Calculated properties

WCa$_{2}$SrO$_{6}$ (R3, rhombohedral) by r2SCAN meta-GGA (remark: signs depend on the cell's orientation) -> e11 coefficient -0.17 C/m2, e14 coefficient 0.13 C/m2, e15 coefficient -0.55 C/m2, e22 coefficient -0.11 C/m2, e31 coefficient -0.31 C/m2, e33 coefficient -0.80 C/m2
ZrSiO$_{4}$ (I4$_{1}$/amd, tetragonal), F$_\text{O}$-V$_\text{Si}$ complex by HSE06 hybrid DFT (remark: F_O–v_Si can rearrange into a lower defect; v_Si can rearrange into a lower defect) -> E$_{bind}$ (F$_\text{O}$ (q = +1) + V$_\text{Si}$ (q = -4) ⇌ (F$_\text{O}$-V$_\text{Si}$) (q = -3), isolated defects minus complex) 3.27 eV
RbFeMo2O8 (P-3m1) by r2SCANh -> formation energy from the elements -2.10 eV per atom
MgRb$_{2}$SiO$_{4}$ (I-42m, tetragonal) by HSE06 hybrid DFT -> theoretical minimum direct band gap 5.411 eV
LiCs$_{2}$GeBr$_{5}$ (Cmc2$_{1}$, orthorhombic) by r2SCAN+rVV10 -> formation energy from the elements -1.49 eV per atom
FeY$_{2}$B (R3m, rhombohedral) by r2SCAN+rVV10 -> real part of the dielectric constant at a wavelength of 633 nm -1.2, imaginary permittivity ε″ at 633 nm 18
Sn$_{4}$IrRhCa$_{2}$ (Amm2, orthorhombic), 119Sn Mössbauer spectrum by r2SCAN meta-GGA -> site-averaged isomer shift δ$_{IS}$ (CaSnO$_{3}$ or SnO$_{2}$ reference) 1.80 mm/s
Zn$_{3}$MgSe$_{4}$ (P-43m, cubic), V$_\text{Mg}$, defect formation energy minimized over growth conditions by r2SCAN with HSE06 band edges (remark: further charges may be stable) -> defect formation enthalpy with the Fermi energy at midgap 1.31 eV
Cu$_{2}$Mg$_{2}$Sr$_{3}$As$_{4}$ (P-3m1, trigonal), O$_\text{As}$, 2d site at (1/3, 2/3, 0.61), at the chemical potential limit minimizing the defect formation energy by r2SCAN with HSE06 band edges -> defect formation enthalpy with the Fermi energy at midgap 2.16 eV
AgLaCaS$_{3}$ (Pnma, orthorhombic) by r2SCAN meta-GGA -> nearest-neighbour bond length d(Ag–S) 2.48 angstrom, nearest-neighbour bond length d(Ca–S) 2.84 angstrom, nearest-neighbour bond length d(La–S) 2.86 angstrom
AlIr$_{5}$V$_{4}$ (P4/mmm, tetragonal) by r2SCAN meta-GGA -> V/N 13.7 Å³ per atom
Al$_{2}$GeS (I-42d, tetragonal) by r2SCAN meta-GGA (remark: without LO-TO splitting) -> top zone-centre optical mode 400 cm-1
InPd (Pm-3m, cubic), [111] axis strained uniaxially by +0.75% by DFT (PBEsol) -> theoretical E$_{g}$ 0.00 eV; vs measured: unstrained InPd (B2, Pm-3m): band gap = 0 eV (a metal, no gap)
lithium gallosilicate bromide sodalite (Ga$_{3}$Li$_{4}$Si$_{3}$O$_{12}$Br) by r2SCAN meta-GGA (remark: without LO-TO splitting) -> top zone-centre optical mode 1022 cm-1
orthorhombic perovskite ScNdO$_{3}$ (001), t$_{film}$ = 11.1 Å by rigid-ion Morse (force field) -> surface energy 1.46 J/m2
C$_{14}$H$_{16}$N$_{2}$O$_{8}$Zn (P-1, triclinic) by r2SCAN+rVV10 -> theoretical E$_{g}$ 2.04 eV
Mo2CrSi6 (C222) by r2SCAN meta-GGA -> molybdenum electric field gradient (V$_{zz}$) -3.72 ×10²¹ V/m², η$_{Q}$(Mo) 0.53, absolute value of the nuclear quadrupole coupling constant of molybdenum 1.98 MHz, position of the highest-frequency peak in the molybdenum NQR spectrum 0.566 MHz, chromium electric field gradient (V$_{zz}$) 1.23 ×10²¹ V/m², η$_{Q}$(Cr) 0.23
Ir$_{2}$TiHf (Pmmm, orthorhombic), superlattice with 3/3 periodicity by DFT (PBEsol) -> V/N 15.8 Å³ per atom
AuYBaTe$_{2}$Se (Cmcm, orthorhombic), holes in the valence band by r2SCAN with spin–orbit coupling (remark: The undoped crystal's own electrons and holes change the coefficient by 10 μV/K or more up to 10¹⁸ per cm³ at 900 K, and the second set's often at heavier doping and lower temperature too. Those values hang on the gap, and on giving electrons and holes the same relaxation time. r2SCAN usually makes a gap too narrow. HSE06 gives these bands a gap of 1.18 eV) -> maximum power factor per unit relaxation time (PF/τ) for Seebeck magnitudes ≥ 100 μV/K at 300 K 2.6 ×10¹⁰ W/(m K² s), maximum power factor per unit relaxation time (PF/τ) for Seebeck magnitudes ≥ 100 μV/K at 600 K 9.0 ×10¹⁰ W/(m K² s)
Cr$_{2}$Sc$_{2}$Ge$_{2}$C (I4/mmm, tetragonal) by r2SCAN meta-GGA (remark: metallic, and in good metals electrons carry most of the heat) -> bulk-to-shear modulus ratio 1.39, v$_{l}$ 6.09 km/s, transverse wave speed c$_{T}$ 3.69 km/s, average acoustic velocity 4.08 km/s, Debye characteristic temperature 486 K, amorphous limit of the lattice thermal conductivity 1.2 W m-1 K-1
CrTlNa$_{2}$F$_{8}$ (Cmmm, orthorhombic) by r2SCAN+U -> number of electrons in occupied 6s states per Tl atom 0.7, occupied Tl 6s band centre relative to the VBM -6.68 eV, number of electrons in occupied 6p states per Tl atom 0.5, occupied Tl 6p band centre relative to the VBM -4.64 eV, number of electrons in occupied 3d states per Cr atom 3.8, occupied Cr 3d band centre relative to the VBM -2.12 eV
L21 Co$_{2}$FeSi (110) contact to SiO$_{2}$ (100) (P4$_{1}$2$_{1}$2) by r2SCAN+rVV10 with HSE06 band edges (remark: this method failed a lab check: a barrier's change between two metals on one substrate) -> E$_{c}$ − E$_{F}$ at the interface 3.55 eV, E$_{F}$ − E$_{v}$ at the interface 4.00 eV
HfV2Rh9 (P-3m1), +1.6% biaxial strain in the (0001) plane, other dimensions held by MACE-MPA-0 (machine-learned potential) (remark: without LO-TO splitting) -> top zone-centre optical mode 217 cm-1
Rh2O3(II)-type Cr$_{2}$O$_{3}$ by r2SCAN+U -> convex hull distance ΔE$_{hull}$ 50 meV atom⁻¹, crystal density 5.36 g/cc; vs measured: Cr2O3 (corundum, R-3c): density = 5.21 g/cm³
Pd$_{3}$Ca$_{2}$ (110) (Cmce, orthorhombic), t$_{film}$ = 4.7 Å by r2SCAN meta-GGA -> surface energy 1.18 J/m2
Li$_{2}$Mg[B$_{6}$O$_{7}$(OH)$_{6}$]$_{2}$·2H$_{2}$O (P-1, triclinic) by r2SCAN+rVV10 -> theoretical E$_{g}$ 6.60 eV
AlSnO(BO3) (Pnma) by a search for surface states (r2SCAN) (remark: may differ on a face or cut of like energy) -> theoretical extension of empty surface states into the gap from the conduction band edge 0.00 eV, theoretical intrusion of filled surface bands into the bulk gap 0.00 eV, theoretical combined extension of occupied and unoccupied surface states into the gap 0.00 eV
CuMnC$_{2}$O$_{6}$ (P-1, triclinic) by r2SCAN+U -> total magnetic moment per atom 0.40 μB per atom
InCuS$_{2}$ (010) (Pna2$_{1}$, orthorhombic), top layer S, then CuIn, from the bulk band edges by r2SCAN meta-GGA -> surface ionization potential 5.07 eV; vs measured: InCuS2 (I-42d): surface ionisation energy = 5.05 eV
BaSiTeO6 (P-6c2) by DFT (PBEsol) (remark: doubtful) -> m$_{h}$* (harmonic average over directions) 1.832 m0
Ga$_{3}$Pt$_{5}$ (Cmmm, orthorhombic), compare: mixture by DFT (PBEsol) -> PBEsol band gap 0.00 eV
Zn$_{4}$HgSe$_{2}$Te$_{3}$ (R3m, rhombohedral), [11-20] axis strained uniaxially by -2.4% by Stillinger-Weber (force field) -> softest optical mode frequency at q = 0 (negative if unstable) 29.20 cm-1